Q: What does r2SCAN give for AgIn3 (P4/mmm)?
A: The Ag-4d N(EF) per eV per Ag atom is 0.043, the In-5s N(EF) per eV per In atom is 0.11 and the In-5p N(EF) per eV per In atom is 0.31.

Q: What does r2SCAN give for MgIrSn3 (C2/m)?
A: The Ir-5d N(EF) per eV per Ir atom is 0.27, the Sn-5s N(EF) per eV per Sn atom is 0.043 and the Sn-5p N(EF) per eV per Sn atom is 0.34.

Q: What does r2SCAN give for Ba2Pd17 (R-3m)?
A: The Ba-5d N(EF) per eV per Ba atom is 0.16 and the Pd-4d N(EF) per eV per Pd atom is 1.24.

Task: estimate the r2SCAN result for MgHfIrZn (F-43m).
Answer: Hf-5d N(EF) per eV per Hf atom 1.09, Ir-5d N(EF) per eV per Ir atom 0.39 and Zn-3d N(EF) per eV per Zn atom 0.023

Q: What does r2SCAN give for Zr3Bi (P21/m)?
A: The Zr-4d N(EF) per eV per Zr atom is 0.93, the Bi-6s N(EF) per eV per Bi atom is 0.016 and the Bi-6p N(EF) per eV per Bi atom is 0.17.

Task: estimate the r2SCAN result for CuMgIn4S8 (R3m).
Answer: Cu-3d N(EF) per eV per Cu atom 1.41, In-5s N(EF) per eV per In atom 0.004, In-5p N(EF) per eV per In atom 0.013 and S-3p N(EF) per eV per S atom 0.38

Q: What does r2SCAN give for Zr2MnGa8 (P4/mmm)?
A: The Zr-4d N(EF) per eV per Zr atom is 0.48, the Mn-3d N(EF) per eV per Mn atom is 0.62, the Ga-4s N(EF) per eV per Ga atom is 0.071 and the Ga-4p N(EF) per eV per Ga atom is 0.17.

Task: estimate the r2SCAN result for RhPt2Bi4 (C2/m).
Answer: Rh-4d N(EF) per eV per Rh atom 0.61, Pt-5d N(EF) per eV per Pt atom 0.26, Bi-6s N(EF) per eV per Bi atom 0.039 and Bi-6p N(EF) per eV per Bi atom 0.40